Crystal; Space group; Method; Result
monoclinic Ir₃Ru₂La₈; C2/m; DFT-r2SCAN; "E_above_hull 47 meV per atom; crystal binding energy relative to isolated atoms 5.54 eV atom⁻¹; total DOS at the Fermi energy 0.53 per eV per atom; unrenormalized Sommerfeld coefficient γ0 16.4 mJ/(mol K²); ρ 7.82 g/cc; heat of formation with spin-orbit effects included -0.486 eV atom⁻¹"
monoclinic RhLaCaGe₂; C2/m; DFT-r2SCAN; "E_above_hull 103 meV per atom; crystal binding energy relative to isolated atoms 4.66 eV atom⁻¹; total DOS at the Fermi energy 0.34 per eV per atom; unrenormalized Sommerfeld coefficient γ0 4.00 mJ/(mol K²); ρ 6.08 g/cc"
orthorhombic MnGeO; Pmn2₁; DFT-r2SCAN; "E_above_hull 272 meV per atom; crystal binding energy relative to isolated atoms 4.32 eV atom⁻¹; total DOS at the Fermi energy 0.18 per eV per atom; unrenormalized Sommerfeld coefficient γ0 1.26 mJ/(mol K²); ρ 5.81 g/cc"
tetragonal SnPt₆Pd; P4/mmm; DFT-r2SCAN; "E_above_hull 35 meV per atom; crystal binding energy relative to isolated atoms 5.37 eV atom⁻¹; total DOS at the Fermi energy 1.03 per eV per atom; unrenormalized Sommerfeld coefficient γ0 19.36 mJ/(mol K²); ρ 18.44 g/cc; heat of formation with spin-orbit effects included -0.170 eV atom⁻¹"
monoclinic IrFe; C2/m; DFT-r2SCAN; "E_above_hull 79 meV per atom; crystal binding energy relative to isolated atoms 6.02 eV atom⁻¹; total DOS at the Fermi energy 0.74 per eV per atom; unrenormalized Sommerfeld coefficient γ0 3.48 mJ/(mol K²); ρ 15.47 g/cc; heat of formation with spin-orbit effects included -0.122 eV atom⁻¹"
trigonal Cu₂YCsSb₂; P3̄m1; r2SCAN+rVV10; "E_above_hull 16 meV per atom; crystal binding energy relative to isolated atoms 3.82 eV atom⁻¹; total DOS at the Fermi energy 0.15 per eV per atom; unrenormalized Sommerfeld coefficient γ0 2.16 mJ/(mol K²); ρ 5.98 g/cc; heat of formation with spin-orbit effects included -0.659 eV atom⁻¹"
orthorhombic Ga₃MgLa; Cmcm; DFT-r2SCAN; "E_above_hull 13 meV per atom; crystal binding energy relative to isolated atoms 3.39 eV atom⁻¹; total DOS at the Fermi energy 0.45 per eV per atom; unrenormalized Sommerfeld coefficient γ0 5.30 mJ/(mol K²); ρ 5.49 g/cc"
rhombohedral Zn₂Ni₁₅Y₂; R3̄m; DFT-r2SCAN; "E_above_hull 26 meV per atom; crystal binding energy relative to isolated atoms 4.47 eV atom⁻¹; total DOS at the Fermi energy 0.83 per eV per atom; unrenormalized Sommerfeld coefficient γ0 37.2 mJ/(mol K²); ρ 8.33 g/cc"
cubic Cr₃NaRb₄Br₁₂; Im3̄m; r2SCAN+U+rVV10; "E_above_hull 10 meV per atom; total DOS at the Fermi energy 0.08 per eV per atom; unrenormalized Sommerfeld coefficient γ0 3.6 mJ/(mol K²); ρ 4.16 g/cc"
tetragonal Al₆Ag₂Ba; P4/mmm; DFT-r2SCAN; "E_above_hull 76 meV per atom; crystal binding energy relative to isolated atoms 3.38 eV atom⁻¹; total DOS at the Fermi energy 0.29 per eV per atom; unrenormalized Sommerfeld coefficient γ0 6.21 mJ/(mol K²); ρ 4.64 g/cc"
orthorhombic AuPt₂Hf; Pmmn; DFT-r2SCAN; "E_above_hull 36 meV per atom; crystal binding energy relative to isolated atoms 6.20 eV atom⁻¹; total DOS at the Fermi energy 0.35 per eV per atom; unrenormalized Sommerfeld coefficient γ0 3.28 mJ/(mol K²); ρ 19.01 g/cc; heat of formation with spin-orbit effects included -0.897 eV atom⁻¹"
tetragonal AgRuSr₂N; P4/mmm; DFT-r2SCAN; "E_above_hull 38 meV per atom; crystal binding energy relative to isolated atoms 3.93 eV atom⁻¹; total DOS at the Fermi energy 0.37 per eV per atom; unrenormalized Sommerfeld coefficient γ0 4.35 mJ/(mol K²); ρ 5.93 g/cc"
rhombohedral Ti₂SbSe₂; R3̄m; r2SCAN+rVV10; "E_above_hull 153 meV per atom; crystal binding energy relative to isolated atoms 4.55 eV atom⁻¹; total DOS at the Fermi energy 0.89 per eV per atom; unrenormalized Sommerfeld coefficient γ0 10.50 mJ/(mol K²); ρ 5.59 g/cc; heat of formation with spin-orbit effects included -0.944 eV atom⁻¹"
La4AuSe3; P2/c; r2SCAN+rVV10; "E_above_hull 33 meV per atom; crystal binding energy relative to isolated atoms 5.49 eV atom⁻¹; total DOS at the Fermi energy 0.73 per eV per atom; unrenormalized Sommerfeld coefficient γ0 13.68 mJ/(mol K²); ρ 7.16 g/cc; heat of formation with spin-orbit effects included -1.901 eV atom⁻¹"
tetragonal ZnRh₃Ca₂Ge₄; P4̄m2; DFT-r2SCAN; "E_above_hull 114 meV per atom; crystal binding energy relative to isolated atoms 4.38 eV atom⁻¹; total DOS at the Fermi energy 0.57 per eV per atom; unrenormalized Sommerfeld coefficient γ0 13.5 mJ/(mol K²); ρ 6.83 g/cc"
LaIr2Ga2; P4/nmm; DFT-r2SCAN; "E_above_hull 0.0 meV per atom; crystal binding energy relative to isolated atoms 5.59 eV atom⁻¹; total DOS at the Fermi energy 0.41 per eV per atom; unrenormalized Sommerfeld coefficient γ0 4.80 mJ/(mol K²); ρ 11.63 g/cc; heat of formation with spin-orbit effects included -0.807 eV atom⁻¹"